Simulation summary

At the r2SCAN+rVV10 level, Fr2KYCl6 (Fm-3m) shows a mean Bader basin volume (Fr) of 46.2 Å³, a mean Bader basin volume (K) of 18.9 Å³, a mean Bader basin volume (Y) of 13.5 Å³ and a mean Bader basin volume (Cl) of 36.0 Å³.

According to r2SCAN meta-GGA, TiSn3S6Se2 (#5) has a shortest distance from S to its first shell of neighbours of 2.390 Å and a longest distance from S to its first shell of neighbours of 2.622 Å.

According to DFT (PBEsol), Ca2PbSnO6 (P21/c) has a highest zone-centre vibration of the computed cell of 637.2 cm⁻¹.

At the HSE06 hybrid DFT level, SmCuPb (#186) shows a undoped conductivity over relaxation time (a, 300 K) of 100 ×10¹⁸ per Ω m s, a undoped conductivity over relaxation time (a, 600 K) of 100 ×10¹⁸ per Ω m s, a undoped conductivity over relaxation time (a, 900 K) of 100 ×10¹⁸ per Ω m s, a undoped conductivity over relaxation time (c, 300 K) of 38 ×10¹⁸ per Ω m s, a undoped conductivity over relaxation time (c, 600 K) of 39 ×10¹⁸ per Ω m s and a undoped conductivity over relaxation time (c, 900 K) of 42 ×10¹⁸ per Ω m s.

At the r2SCAN meta-GGA level, MgNb2Rh3Bi3 (#9) shows a shear modulus of 51.3 GPa, a Young's modulus of 136 GPa, a Poisson ratio of 0.33, a density of 10.1 g/cm³, a hydrostatic bulk modulus of 131 GPa and a universal anisotropy index of 0.01.

According to r2SCAN meta-GGA, Sc4Pd2CuGa (#166) has an electrons per atom (filled shells, Sc 3d) of 1.8, a band centre from the Fermi level (filled shells, Sc 3d) of -2.17 eV, an electrons per atom (filled shells, Pd 4d) of 9.3, a band centre from the Fermi level (filled shells, Pd 4d) of -3.69 eV, an electrons per atom (filled shells, Cu 3d) of 9.7 and a band centre from the Fermi level (filled shells, Cu 3d) of -3.36 eV.

According to r2SCAN meta-GGA, the (001) surface of SrPO3F (#14) (outermost layer O, subsurface OF) has a surface energy of 0.38 J/m2.

According to r2SCAN meta-GGA, Zr10AlSnSb4 (#97) has a field gradient Vzz (Sb) of 12.3 ×10²¹ V/m², a field gradient's asymmetry (Sb) of 0.82, a quadrupole coupling size (Sb) of 161 MHz and a highest NQR line (Sb) of 43.9 MHz.

According to RPA+ on HSE06's orbitals, Mn migration by the interstitial mechanism in BN (zinc-blende, charge +2, unpaired electrons: 1) (remark: If the spin changes on the way, to 3 unpaired electrons, the barrier in r2SCAN could be as low as 2.72 eV; If the spin changes on the way, to 3 unpaired electrons, the barrier in HSE06 could be as low as 2.59 eV; In earlier runs, with structures that HSE06 relaxed itself, its barrier was 2.96 eV, so r2SCAN's may not suit this or the later methods; this method missed its lab check) has a migration barrier (in all three dimensions) of 2.82 eV.

At the DFT (PBEsol) level, BaSrPBr (#160) shows a static dielectric constant of 12.4.

At the HSE06 hybrid DFT level, WRu2Ga (P4/mmm) shows an elastic constant C13 of 240.7 GPa, an elastic constant C33 of 374.8 GPa, an elastic constant C44 of 161.6 GPa, a Poisson's ratio (Hill average) of 0.313, a longitudinal speed of sound in a polycrystal of 5.735 km/s and a transverse speed of sound in a polycrystal of 2.993 km/s.

According to HSE06 + spin-orbit coupling, n-type conduction in AgAsSe2 (#166) has a Seebeck coefficient at 300 K (doping 1e+18 per cm³) of -440 μV/K, a Seebeck coefficient at 300 K (doping 1e+19 per cm³) of -253 μV/K, a Seebeck coefficient at 300 K (doping 1e+20 per cm³) of -116 μV/K and a Seebeck coefficient at 300 K (doping 1e+21 per cm³) of -39 μV/K.

At the r2SCAN meta-GGA level, Mo4Rh8Co3Ni (#8) ((010) in-plane biaxial strain of +1%) shows a density of states within about 0.4 eV of the Fermi level of 0.715 states/eV per atom, a spin polarisation near the Fermi level of -1.98 % and a largest spin moment on one atom of 1.693 μB.

At the DFT (PBEsol) level, Mg3Zn4O7 (#160) ((0001) in-plane biaxial strain of +1%) shows a lowest optical phonon at the zone centre (negative if imaginary) of 46.98 cm⁻¹.

According to r2SCAN meta-GGA, LaY3P4 (#65) has a sunlight absorbed by an opaque piece of 64 %, a daylight through a 10 nm film of 44 %, a width of hyperbolic range of 0.00 eV and a mean interband ε2 from 800 to 2500 nm of 7.6.

At the r2SCAN meta-GGA level, ZrTaCo2 (#38) shows a site moments (Zr) of -0.06 μB and a site moments (Ta) of 0.10 μB.

At the HSE06 hybrid DFT level, Y2BiRuO8 (#65) shows a sizes of the largest moments within atomic spheres (Ru) of 0.59 μB.

According to MACE-MPA-0 (machine-learned potential), Fe3NiGa12 (#38) has a volume of 15.9 Å³/atom.

According to r2SCAN meta-GGA, Ag2HgNpO6 (#2) has a hole mass (at 17° from [1−1−1]) of 1.8 m_e, a hole mass (at 19° from c) of 2.5 m_e and a hole mass (at 26° from [111]) of 9.8 m_e.

According to r2SCAN+rVV10, C2H4LiN5O6 (#15) has a distance to the next valence band of 0.04 eV.

At the r2SCAN with HSE06 band edges level, a F self-interstitial in Na3ScF6 (#14) shows a zero phonon line (electron capture at charge 0) of 6.76 eV, a relaxation energy (electron capture at charge 0) of 2.67 eV, a mean phonon energy (electron capture at charge 0) of 56 meV, a lower bound on the Huang Rhys factor (electron capture at charge 0) of 47.8 and an emission peak if radiative (electron capture at charge 0) of 4.09 eV.

At the r2SCAN with HSE06 band edges level, a Ca vacancy in scheelite-type CaSeO4 (reservoirs: phases into which the host would decompose) (remark: further charges may be stable) shows a formation energy with Fermi level in mid gap of 2.16 eV.

According to r2SCAN with HSE06 band edges, an Al-on-Mg substitution in ordered MgSiAs1.5P0.5 (#5) (at the allowed chemical potentials that minimize its formation energy) has a formation energy with Fermi level in mid gap of 0.42 eV.

At the r2SCAN meta-GGA level, Ru3Sn2S2 (#166) shows a field gradient Vzz (Ru) of -7.30 ×10²¹ V/m², a field gradient's asymmetry (Ru) of 0.20, a quadrupole coupling size (Ru) of 81.2 MHz, a highest NQR line (Ru) of 24.2 MHz, a field gradient Vzz (S) of -2.58 ×10²¹ V/m² and a field gradient's asymmetry (S) of 0.00.